Computed values

Pd$_5$Ni (space group P4/mmm) by PBEsol+SOC => calculated band gap 0.00 eV
Bi$_2$O$_2$Se (space group I4/mmm), on the r2SCAN structure by r²SCAN with spin-orbit coupling => calculated band gap 0.58 eV
TiS (space group P$\bar{6}$m2) by r²SCAN => calculated band gap 0.00 eV
Rb$_5$Li$_6$B$_{11}$O$_{22}$ (space group C2) by HSEsol => calculated band gap 6.06 eV